We ran r2SCAN with HSE06 band edges on V on Mg's site in Mg2VN3 in Cmc21 (remark: further charges may be stable) and found that its PL FWHM (300 K, hole capture, initial charge +1) is 0.50 eV.
When conduction electrons in lithium strontium hexafluoroaluminate (LiSAF) is calculated with HSE06+SOC, the maximum power factor divided by relaxation time at 300 K is 3.1 ×10¹⁰ W/(m K² s) and the maximum power factor divided by relaxation time at 900 K is 17 ×10¹⁰ W/(m K² s).
When TlDyP2Se6 in #4 is calculated with DFT (r2SCAN), the average ion-clamped dielectric constant is 7.50, the ⟨ε_static⟩ is 12.6, the average polar phonon energy is 15 meV and the mean phonon energy is 21 meV.
When LaTeCl in #129 is calculated with r2SCAN+SOC (remark: The undoped crystal's own electrons and holes change the coefficient by 10 μV/K or more up to 10¹⁹ per cm³ at 900 K, and the second set's often at heavier doping and lower temperature too. Those values hang on the gap, and on giving electrons and holes the same relaxation time. r2SCAN usually makes a gap too narrow. HSE06 gives these bands a gap of 0.89 eV), the thermopower S (undoped, a direction, 600 K) is -227 μV/K, the thermopower S (undoped, a direction, 900 K) is -157 μV/K, the undoped c-axis Seebeck coefficient at 600 K is 43 μV/K and the undoped c-axis Seebeck coefficient at 900 K is -16 μV/K.
We ran r2SCAN+rVV10 on Pnma Ru4Si3(001) on R-3m B6As(01-12) (remark: this method failed a lab check: work of separation) and found that its separation work is 2.94 J m⁻².
We ran r2SCAN+rVV10 shifted to the HSE06 gap on C12H12CuN2O6 in #9 and found that its RI at 589 nm (30° from the c axis) is 1.66, its RI at 589 nm (vibration direction 36° from a) is 1.70 and its refractive index along the b axis at 589 nm is 1.74.
We ran DFT (r2SCAN) on NbRu4Al3 in Pmmm and found that its elastic constant C11 is 402 GPa, its elastic constant C12 is 143 GPa, its elastic constant C13 is 143 GPa, its elastic constant C22 is 371 GPa, its elastic constant C23 is 168 GPa and its elastic constant C33 is 377 GPa.
We ran r2SCAN with HSE06 band edges on Mg on the Al site in Ruddlesden-Popper SrLa2Al2O7 in #139 (remark: further charges may be stable) and found that its 0–0 transition energy for electron capture starting from charge state 0 is 3.48 eV, its Franck–Condon shift for electron capture at charge 0 is 1.09 eV, its average vibrational quantum for electron capture by a centre of charge 0 is 58 meV, its lower bound on the HR factor for electron capture at charge 0 is 18.6, its classical electron capture barrier ΔE_b (initial charge 0) is 1.31 eV and its E_em (radiative e⁻ capture, initial charge 0) is 2.39 eV.
When Na5AuAs2 in R-3m is calculated with hybrid DFT (HSE06), the effective mass of electrons is 0.52 m0.
When Li3B7O12 in #2 is calculated with DFT (r2SCAN), the highest infrared-active longitudinal optical mode frequency is 1538 cm-1.
When ordered ZnTe0.8S0.2 in #44 is calculated with r2SCAN+rVV10, the B_0 is 56 GPa.
We ran r2SCAN+rVV10 on Ga2SnSb in I-42d and found that its mean net atomic charge of Ga from Bader analysis is 0.15 e, its mean net atomic charge of Sn from Bader analysis is 0.02 e and its mean net atomic charge of Sb from Bader analysis is -0.31 e.
When YCo2P2 in #139 (-1.6% (100) biaxial strain) is calculated with hybrid DFT (HSE06), the lowest Γ-point phonon frequency excluding acoustic modes (imaginary reported as negative) is 179.3 cm-1.
When CsPb2NiCl8 in #2 is calculated with r2SCAN+U+rVV10, the distance between the nearest nickel and chlorine atoms is 2.32 Å, the distance between the nearest lead and chlorine atoms is 2.78 Å and the distance between the nearest cesium and chlorine atoms is 3.51 Å.
We ran r2SCAN+rVV10 on amorphous Ta59Ge21Hf20 oxide (remark: a learned potential made the glass) and found that its mass density is 7.010 g/cm^3, its elastic modulus is 85.043 GPa, its average cation coordination number is 5.451, its bond length (mean) is 1.954 Å and its formation energy is -2.884 eV per atom.
When NpTaO4 in #15 is calculated with DFT (r2SCAN), the maximum atomic magnetic moment μ_max is 3.40 μ_B, the magnetisation μ_0M is 0.00 T and the magnetic energy difference ΔE = E_other − E_FM (lowest-energy other order) is -6 meV per magnetic atom.
We ran SCAN on TiWNiSi3 in #38 and found that its density of states within about 0.2 eV of the Fermi energy is 0.472 states/eV per atom.
When NiPd(BO3)2 in #148 (temperature: 300) is calculated with r2SCAN+U (remark: without scattering by spins), the phonon thermal conductivity κ_ph in the direction where it is highest, from the Boltzmann equation with r2SCAN+U at 300 K is 32.63 W/mK, the κ_l,avg (300 K, isotopically pure, BTE, r²SCAN+U) is 29.60 W/mK, the BTE-calculated LTC along the a axis at 300 K using r2SCAN+U is 32.63 W/mK, the lattice contribution to the thermal conductivity along b at 300 K (Peierls–Boltzmann equation, r2SCAN with a Hubbard U correction) is 32.63 W/mK and the κ_ph ∥ c (300 K, BTE, r2SCAN with Hubbard U) is 20.72 W/mK.
We ran DFT (r2SCAN) on europium dicarbide in #15 and found that its elastic constant C44 is 58.5 GPa, its elastic constant C55 is 31.3 GPa, its elastic constant C66 is 39.4 GPa, its elastic constant C15 is -12.4 GPa, its elastic constant C25 is 21.3 GPa and its elastic constant C35 is 7.6 GPa.
We ran hybrid DFT (HSE06) on a Ho3GaS6(010) slab in #36 (terminated by 2 S over S, from the bulk band edges) (remark: 4f levels left out) and found that its surface electron affinity χ is 4.5 eV.
When SrMg9Zn2 in #141 is calculated with DFT (r2SCAN), the Zn quadrupolar coupling constant C_Q (absolute value) is 7.19 MHz and the max. NQR freq. (Zn) is 1.97 MHz.
We ran DFT (r2SCAN) on a Ba5Ag2(110) slab in #15 (terminated by Ba over BaAg) and found that its work function φ is 2.3 eV.
When CCPSe in #5 is calculated with r2SCAN+rVV10, the magnetization M is 0.3 μB/atom.
When HfAu2 in #139 is calculated with vdW-DF3-opt2, the formation energy is -0.6 eV per atom.